Computed values

TlGaPAs (space group Pmm2, No. 25)
functional: LDA
volume of the conventional unit cell (Z = 1): 96.72 Å³

CsBC5 (space group Amm2, No. 38)
functional: r²SCAN
volume of the conventional unit cell (14 atoms): 201.9 Å³

Y2IrAgC (space group P4/mmm)
functional: r2SCAN+SOC
volume of the conventional unit cell: 96.78 Å³
number of atoms in the cell: 5

Sr2IrTaO6 (space group P21/c)
functional: r²SCAN
volume of the conventional unit cell: 252.4 Å³
number of formula units Z: 2

Na2HgSe2 (space group I4/mmm)
functional: r²SCAN
volume of the conventional unit cell: 294.1 Å³
number of atoms in the cell: 10
volume per atom: 29.41 Å³

Ta2O5 (space group Cmmm, No. 65)
functional: LDA
volume of the conventional unit cell (14 atoms): 187.8 Å³

Al2Si2S3O3 (space group P1, No. 1)
functional: LAK
volume of the conventional unit cell (10 atoms): 145.4 Å³

Mg8In3 (space group C2/m, No. 12)
functional: PET-OMat-S (machine-learned potential)
volume of the conventional unit cell: 504.3 Å³
number of formula units Z: 2